Compound	Space group	Functional	Result
C11H12OS2	P-1	r²SCAN+rVV10	C24 -0.4 GPa; C25 -1.7 GPa; C26 3.0 GPa; C34 -1.4 GPa; C35 -3.0 GPa; C36 1.5 GPa
C11H11ClN2Sn	P-1	r²SCAN+rVV10	C24 0.1 GPa; C25 1.0 GPa; C26 -5.1 GPa; C34 0.9 GPa; C35 -0.6 GPa; C36 0.2 GPa
AgPdInO4	Imma	r²SCAN	C44 44.7 GPa; C55 39.6 GPa; C66 22.5 GPa
AgBiP2S6	P-1	r²SCAN+rVV10	C11 78.4 GPa; C12 14.7 GPa; C13 20.0 GPa; C22 48.3 GPa; C23 18.1 GPa; C33 51.6 GPa
BaGa2GeSe6	P1	r²SCAN+rVV10	C45 3.3 GPa; C46 1.3 GPa; C56 2.9 GPa
Ca3In4Al2	C2/m	r²SCAN	C46 -4.4 GPa
Pd2Zn	Pnma	r²SCAN	C44 64.3 GPa; C55 30.5 GPa; C66 57.3 GPa
Sc5TiN6	C2/m	r²SCAN	C11 467 GPa; C12 109 GPa; C13 103 GPa; C22 468 GPa; C23 104 GPa; C33 473 GPa
MnIn2O5	Pnma	r²SCAN+U	C11 277 GPa; C12 137 GPa; C13 129 GPa; C22 400 GPa; C23 132 GPa; C33 284 GPa
HfAg5	C2/m	r²SCAN	C46 -8.5 GPa
ScTi4Zn5	P4/mmm	r²SCAN	C11 126 GPa; C12 99.5 GPa; C13 96.2 GPa; C33 141 GPa; C44 97.1 GPa; C66 109 GPa
As2SO6	P21212	r²SCAN+rVV10	C44 15.0 GPa; C55 4.7 GPa; C66 32.1 GPa
Ti5Bi	Cmmm	r²SCAN	C44 65.8 GPa; C55 109 GPa; C66 53.2 GPa
Zr2IrGa3	Cm	r²SCAN	C44 68.6 GPa; C55 59.5 GPa; C66 66.0 GPa; C15 3.3 GPa; C25 15.7 GPa; C35 13.3 GPa
C12H10CoKN10	C2/c	r²SCAN+rVV10	C11 23.2 GPa; C12 12.6 GPa; C13 17.1 GPa; C22 47.1 GPa; C23 22.0 GPa; C33 31.9 GPa
marcasite-type copper diselenide	-	r²SCAN	C11 133 GPa; C12 65.0 GPa; C13 47.6 GPa; C22 94.7 GPa; C23 53.8 GPa; C33 101 GPa
CaBiRh2O6	R3	r²SCAN	C11 291 GPa; C12 167 GPa; C13 114 GPa; C33 146 GPa; C44 85.7 GPa; C14 -22.0 GPa
MgCrRh6	P4/mmm	r²SCAN	C11 310 GPa; C12 169 GPa; C13 167 GPa; C33 303 GPa; C44 138 GPa; C66 151 GPa
Ta2MoRh	Fm-3m	r²SCAN	C11 400 GPa; C12 175 GPa; C44 99.9 GPa
Ca3(SeO4)(TeO3)2	P21	r²SCAN	C44 30.8 GPa; C55 23.5 GPa; C66 5.4 GPa; C15 -8.6 GPa; C25 -4.6 GPa; C35 -2.8 GPa
CaCr2(P2O7)2	P1	r²SCAN+U	C44 48.0 GPa; C55 58.0 GPa; C66 72.3 GPa; C14 9.5 GPa; C15 9.1 GPa; C16 -5.6 GPa
chromium metaphosphate (CrP3O9)	Cc	r²SCAN+U	C11 139 GPa; C12 43.2 GPa; C13 20.7 GPa; C22 153 GPa; C23 48.6 GPa; C33 112 GPa
alpha′H-dicalcium silicate	-	r²SCAN	C11 153 GPa; C12 78.2 GPa; C13 74.7 GPa; C22 203 GPa; C23 80.1 GPa; C33 172 GPa
Zr4Al2S	C2/m	r²SCAN	C11 162 GPa; C12 120 GPa; C13 56.1 GPa; C22 152 GPa; C23 94.5 GPa; C33 226 GPa